DFT results

Compound	Symmetry	System	Method	Median mean free path of heat-carrying phonons [nm]	κ-weighted median phonon speed [km/s]	κ-weighted median phonon relaxation time [ps]
In2BaP2	P2_1/m	calculated at 600 K	r2SCAN+rVV10	16	1.7	8.5